Computed values

crystal; space group; functional; result
SbB2N3; P-6m2; PBE+D3(BJ); "unit cell volume 144.1 Å³; number of atoms in the cell 12"
TaW2HfSe8; P-6m2; PBE+D3(BJ); unit cell volume (12 atoms) 254.5 Å³
SrPbMgO2ICl; Cm, monoclinic; DFT (PBEsol); "volume of the conventional unit cell 318.6 Å³; number of atoms in the cell 14"
Ca4ScAsS4; I4/mmm, tetragonal; r2SCAN meta-GGA; "conventional cell volume 450.2 Å³; number of formula units Z 2"
Ca-La-Ni-Pt compound Ca2LaNi8Pt; R-3m, rhombohedral; r2SCAN meta-GGA; unit-cell volume (hexagonal axes, Z = 3) 538.2 Å³
cadmium zinc telluride (Cd3ZnTe4); I-42m, tetragonal; r2SCAN meta-GGA; "cell volume 534.9 Å³; number of formula units Z 2"
Cr-Ni-Rh compound CrNi2Rh; P4/mmm, tetragonal; OFR2; "unit cell volume 46.38 Å³; number of atoms in the cell 4"
GeTi3O8; R3m, rhombohedral; DFT-LDA; "conventional cell volume (hexagonal axes) 817.2 Å³; number of formula units Z 3"
ordered InP0.4Sb0.6; Immm, orthorhombic; DFT (PBEsol); "volume of the unit cell 490.7 Å³; number of atoms in the cell 20"
In2SbAs; P4/mmm; DFT (PBEsol); "cell volume V 100.5 Å³; number of atoms in the cell 4"
barium titanium ruthenium oxide (Ba2TiRuO6); Fm-3m, cubic; r2SCAN meta-GGA; unit-cell volume (Z = 4) 510.8 Å³
FeCoNi2B2; Fmm2; DFT (PBEsol); unit cell volume (24 atoms) 204.1 Å³
Cs4NiO2Br3; P-1, triclinic; r2SCAN+U; "cell volume V 745.8 Å³; number of formula units Z 2; volume per atom 37.29 Å³"
Zn2InMg; P-1; r2SCAN meta-GGA; "unit cell volume (4 atoms) 75.63 Å³; volume per atom 18.91 Å³"
Sn8Si4TeSe5S10; P1, triclinic; r2SCAN meta-GGA; "unit cell volume 757.7 Å³; number of atoms in the cell 28"
Co-Ni-Cu compound CoNiCu; I4mm, tetragonal; AM05; unit cell volume (Z = 2) 63.79 Å³
Ti-Ru compound Ti5Ru3; P4/mmm, tetragonal; HSE06 hybrid DFT; "unit cell volume 118.4 Å³; number of formula units Z 1"
palladium vanadium oxide (Pd3V2O10); P42/mnm, tetragonal; r2SCAN+rVV10; cell volume (30 atoms) 306.3 Å³
L21 Ni2VGa; -; vdW-DF-cx; "unit-cell volume 188.8 Å³; number of formula units Z 4"
ordered W0.5Mo0.5N; P-3m1, trigonal; DFT (PBEsol); volume of the conventional unit cell (4 atoms) 39.43 Å³
niobium carbide (NbC2); P6/mmm, hexagonal; DFT (PBE); "unit-cell volume 27.40 Å³; number of atoms in the cell 3"
RbCu10MnSb4S12Cl; Fmm2, orthorhombic; HSE06 hybrid DFT; volume of the conventional unit cell (116 atoms) 2455 Å³
Sc-Hf-Co-Zn compound ScHfCoZn; P4mm, tetragonal; PET-OMat-S (machine-learned potential); "cell volume (4 atoms) 68.17 Å³; volume per atom 17.04 Å³"
defect chalcopyrite HgAl2Se4; -; r2SCAN+rVV10; "conventional cell volume (Z = 2) 357.3 Å³; volume per atom 25.52 Å³"
NiTe3; R-3c; r2SCAN+rVV10; cell volume V (hexagonal axes, 24 atoms) 567.1 Å³
K3Rb3H4F2; C2, monoclinic; HISS; "volume of the conventional unit cell 554.4 Å³; number of formula units Z 2"
lithium barium cadmium arsenide (Li2Ba3Cd2As4); P-3m1, trigonal; r2SCAN+rVV10; "unit cell volume 297.3 Å³; number of atoms in the cell 11"
cubic AlSb; -; r2SCAN meta-GGA; "unit-cell volume 236.4 Å³; number of formula units Z 4; volume per atom 29.55 Å³"
Ni-Cu compound NiCu; P4/nmm, tetragonal; EAM (force field); unit cell volume (4 atoms) 45.49 Å³
lithium actinium aluminum sulfide (Li2AcAlS4); Ama2, orthorhombic; r2SCAN meta-GGA; "conventional cell volume 690.6 Å³; number of atoms in the cell 32"
Ba2MgS2I2; I4/mmm, tetragonal; r2SCAN meta-GGA; "volume of the unit cell 449.1 Å³; number of formula units Z 2; volume per atom 32.08 Å³"
Hf2W2CN2; Imm2, orthorhombic; r2SCAN meta-GGA; "cell volume V (Z = 2) 170.2 Å³; volume per atom 12.16 Å³"